At the r2SCAN+U level, NdTiO3 (Pnma) (remark: without LO-TO splitting) shows a maximum zone-center phonon frequency (no LO-TO splitting) of 649 1/cm.